Computed values

Tl2Te in Fm-3m; PBEsol; unit cell volume 452.2 Å³; number of formula units Z 4
SrLaCu2Sb2 in P-3m1; r²SCAN; unit cell volume 152.9 Å³; number of atoms in the cell 6; volume per atom 25.49 Å³